Task: estimate the PBEsol+D3(BJ) result for Cu3SiTe4 [I-42m] (remark: doubtful: it includes the strain energy of another functional's geometry).
Answer: energy of formation 0.05 eV per atom

Q: What does r2SCAN+rVV10 give for Cs2Ce2Se5 [Cmce]?
A: The energy of formation is -1.78 eV per atom.

Task: estimate the r²SCAN result for Y2PaRu2 [C2/c].
Answer: energy of formation -0.53 eV per atom

Q: What does r²SCAN give for Y2CrMnSi2C [Cm]?
A: The energy of formation is -0.62 eV per atom.

Task: estimate the r2SCAN+rVV10 result for Li2CdI4 [I-42m].
Answer: energy of formation -1.30 eV per atom

Task: estimate the PET-MAD (a learned potential that was trained on r2SCAN), at its own relaxed structure and not DFT's result for cubic CaTiO3 [Pm-3m].
Answer: energy of formation -3.40 eV per atom
Measurements on CaTiO3 (Pnma) find a formation enthalpy of -1660.6 kJ/mol, or -3.4422 eV/atom (298 K).

Q: What does r²SCAN give for VPdAu [C2]?
A: The energy of formation is -0.20 eV per atom.

Q: What does r²SCAN give for Sc4ZrPd [P4/mmm]?
A: The energy of formation is -0.26 eV per atom.

Task: estimate the r²SCAN result for A15 Zr3Au.
Answer: energy of formation -0.38 eV per atom

Task: estimate the r²SCAN result for Ca5Mg4Rh4 [I4/m].
Answer: energy of formation -0.35 eV per atom

Task: estimate the r²SCAN result for Sr2Ta5O9 [P4/mmm].
Answer: energy of formation -2.81 eV per atom

Q: What does r²SCAN give for CaCo3Ga2 [P6/mmm]?
A: The energy of formation is -0.18 eV per atom.

Task: estimate the r²SCAN result for LiAgPu2S4 [P2/m].
Answer: energy of formation -1.64 eV per atom

Q: What does N12 give for As2SSe2 [R-3m] (remark: doubtful: it includes the strain energy of another functional's geometry)?
A: The energy of formation is -0.07 eV per atom.

Q: What does r2SCAN+U+rVV10 give for VS2F5 [P1]?
A: The energy of formation is -2.02 eV per atom.

Q: What does r2SCAN+rVV10 give for AgTe [Pnma]?
A: The energy of formation is -0.05 eV per atom.